r2SCAN predicts that cubic Laves phase Cr2Nb (+1.6% uniaxial strain parallel to [001]) has a lowest zone-center optical phonon frequency (negative if imaginary) of 191.2 cm^-1.
LDA gives CaFS in #12 a lowest zone-center optical phonon frequency (negative if imaginary) of 79.92 cm^-1.
r2SCAN predicts that Cu3Ni3Sn2 in #69 ((100) biaxial strain, ε = -3%) has a lowest zone-center optical phonon frequency (negative if imaginary) of 75.41 cm^-1.
MACE-MPA-0 (machine-learned potential) gives BaPdGe3 in I4mm (at 1 GPa) a lowest zone-center optical phonon frequency (negative if imaginary) of 84.55 cm^-1.
MACE-MPA-0 (machine-learned potential) gives CrLi8 in I4/mmm (on the lattice of CrAu8) a lowest zone-center optical phonon frequency (negative if imaginary) of 133.4 cm^-1.
vdW-DF2 predicts that TiAl3-type InPd3 (at 7.5 GPa) has a lowest zone-center optical phonon frequency (negative if imaginary) of 123.3 cm^-1.
PBEsol gives TaTiW6 in #123 a lowest zone-center optical phonon frequency (negative if imaginary) of 128.1 cm^-1.
PBEsol predicts that Cd4Hg2S3Se2Te in #8 ((001) biaxial strain, ε = -2.4%) has a lowest zone-center optical phonon frequency (negative if imaginary) of 20.75 cm^-1.
PBEsol predicts that As2BeCs4 in #166 (in the unit cell of Cs4BeP2) has a lowest zone-center optical phonon frequency (negative if imaginary) of 30.52 cm^-1, an average high-frequency dielectric constant of 5.440 and a directionally averaged long-wavelength refractive index of 2.332.
r2SCAN gives LiVTe2 in P63/mmc a lowest zone-center optical phonon frequency (negative if imaginary) of 36.15 cm^-1.
PET-OMat-S (machine-learned potential) predicts that C38-type AlGeMn has a lowest zone-center optical phonon frequency (negative if imaginary) of 119.2 cm^-1.
r2SCAN gives Na2S2Se2SiZn in #42 a lowest zone-center optical phonon frequency (negative if imaginary) of 67.29 cm^-1, an average high-frequency dielectric constant of 4.307 and a directionally averaged long-wavelength refractive index of 2.075.